Q: What does r²SCAN give for Cu2 O2 Sr1 [I41/amd, No. 141] ((001) plane strained biaxially by +1%)?
A: The strain perpendicular to the (001) plane is -0.671 %.

Q: What does r²SCAN give for Ag1 Pt1 W1 [P4/nmm, No. 129] ((001) plane strained biaxially by -2.4%)?
A: The strain perpendicular to the (001) plane is 2.675 %.